Computed values

According to DFT (r2SCAN), PbCl2-type BaF2 has a cell volume (Z = 4) of 214.4 Å³ and a volume per atom of 17.87 Å³.

At the MACE-MPA-0 (machine-learned potential) level, NbCu (R-3m) shows a cell volume (hexagonal axes) of 94.25 Å³ and a number of formula units Z of 3.

According to MACE-MPA-0 (machine-learned potential), SnGeO4 (P321) has a cell volume of 254.0 Å³ and a number of formula units Z of 2.

At the DFT (PBEsol) level, Fe2Mn3Pd4 (C2/m) (remark: not the ground state) shows a cell volume (Z = 2) of 246.3 Å³.

At the DFT (PBE) level, K3BiO4 (P-1) shows a cell volume of 319.0 Å³, a number of formula units Z of 2 and a volume per atom of 19.94 Å³.

According to DFT (r2SCAN), Y2Pt3Si (R-3m) has a cell volume (hexagonal axes, 18 atoms) of 323.8 Å³ and a volume per atom of 17.99 Å³.

According to optB86b-vdW, rhombohedral BiI3 has a cell volume (hexagonal axes) of 1024 Å³ and a number of formula units Z of 6.

At the OFR2 level, wurtzite InP (P63mc) shows a cell volume (4 atoms) of 101.7 Å³.

At the DFT (r2SCAN) level, Cd4SeS2Te (Pmm2) shows a cell volume of 228.4 Å³ and a number of atoms in the cell of 8.

According to r2SCAN+rVV10, Sr3In2P4 (Pnnm) has a cell volume (18 atoms) of 479.3 Å³.

According to DFT (PBEsol), Zr2CdN (Cmcm) has a cell volume (16 atoms) of 264.5 Å³.

According to hybrid DFT (HSE06), MgBeAsH (P3m1) has a cell volume (Z = 1) of 51.54 Å³.